DFT-r2SCAN run on NiHfAs in Pnma finished: calculated band gap with spin-orbit coupling = 0.00 eV
DFT-r2SCAN run on Co8HfSc3 in R3m finished: calculated band gap with spin-orbit coupling = 0.00 eV
DFT-r2SCAN run on AgZrSnS4 in Imma finished: calculated band gap with spin-orbit coupling = 0.00 eV
DFT-r2SCAN run on Y6RhAu5 in Immm finished: calculated band gap with spin-orbit coupling = 0.00 eV
DFT-r2SCAN run on SnTi4S8 in R-3m finished: calculated band gap with spin-orbit coupling = 0.00 eV
r2SCAN+rVV10 run on NiPtTe4 in P2/m finished: calculated band gap with spin-orbit coupling = 0.00 eV
DFT-HSE06 run on SnHgSe in Cmcm finished: calculated band gap with spin-orbit coupling = 0.00 eV
DFT-r2SCAN run on RuMn4W in F-43m finished: calculated band gap with spin-orbit coupling = 0.00 eV
DFT-r2SCAN run on SnCuCe in P63/mmc finished: calculated band gap with spin-orbit coupling = 0.00 eV
DFT-HSE06 run on LiNb0.5Ta0.5O3 in R3c, random alloy finished: calculated band gap with spin-orbit coupling = 5.05 eV, calculated least direct gap = 5.11 eV, calculated gap bowing = 0.67 eV, bowing with spin-orbit coupling = 0.58 eV
DFT-HSE06 run on BaThTe4 in C2/m finished: calculated band gap with spin-orbit coupling = 0.00 eV
DFT-HSE06 run on Fe2HgRbBr8 in P-1 finished: calculated band gap with spin-orbit coupling = 1.91 eV
DFT-HSE06 run on CuAl0.5In0.5Se2 in I-42d, random alloy finished: calculated band gap with spin-orbit coupling = 1.35 eV, calculated gap bowing = 0.55 eV
DFT-HSE06 run on AlYbLiF6 in P-31c finished: calculated band gap with spin-orbit coupling = 2.29 eV, calculated least direct gap with spin-orbit coupling = 2.29 eV
DFT-HSE06 run on ZnSnBiSb in R3m finished: calculated band gap with spin-orbit coupling = 0.00 eV
DFT-HSE06 run on Ag2CuSbTe4 in I-42m finished: calculated band gap with spin-orbit coupling = 0.00 eV
DFT-HSE06 run on BiSnMg2 in Cmcm finished: calculated band gap with spin-orbit coupling = 0.00 eV
DFT-r2SCAN run on SnIn3Ag12 in P4/mmm finished: calculated band gap with spin-orbit coupling = 0.00 eV
r2SCAN+rVV10 run on La4AsTe7 in P-4m2 finished: calculated band gap with spin-orbit coupling = 0.00 eV
DFT-r2SCAN run on ReWNb3 in Cmcm finished: calculated band gap with spin-orbit coupling = 0.00 eV
DFT-r2SCAN run on Al5Ba5Sb in P-6m2 finished: calculated band gap with spin-orbit coupling = 0.00 eV
r2SCAN+rVV10 run on La5Sb4S in Immm finished: calculated band gap with spin-orbit coupling = 0.00 eV
DFT-r2SCAN run on Pt7Ta in C2/m finished: calculated band gap with spin-orbit coupling = 0.00 eV
DFT-r2SCAN run on Pd8BiTe2 in C2/m finished: calculated band gap with spin-orbit coupling = 0.00 eV
DFT-r2SCAN run on In12GaSn3 in P4/mmm finished: calculated band gap with spin-orbit coupling = 0.00 eV
DFT-HSE06 run on BeSSe (10.8% Se) in F-43m, randomly mixed alloy finished: calculated band gap with spin-orbit coupling = 3.90 eV, calculated gap bowing = 0.77 eV, bowing with spin-orbit coupling = 0.90 eV
DFT-r2SCAN run on Am2PoO2 in I4/mmm finished: calculated band gap with spin-orbit coupling = 0.00 eV
DFT-HSE06 run on Zr(O0.75S0.25)2 in P21/c, randomly mixed alloy (remark: The cell didn't keep the structure that is given, since its atoms moved up to 1.5 Å from their sites, so its values are those of a distorted form) finished: calculated band gap with spin-orbit coupling = 2.85 eV
DFT-r2SCAN run on PtRhSrGe2 in P4/nmm finished: calculated band gap with spin-orbit coupling = 0.00 eV
DFT-HSE06 run on ZnGe0.893Si0.107As2 in I-42d, randomly mixed alloy finished: calculated band gap with spin-orbit coupling = 1.06 eV
DFT-HSE06 run on La6As2Te3S in C2/m finished: calculated band gap with spin-orbit coupling = 0.00 eV
DFT-HSE06 run on PdIrLaSb2 in P4/nmm finished: calculated band gap with spin-orbit coupling = 0.00 eV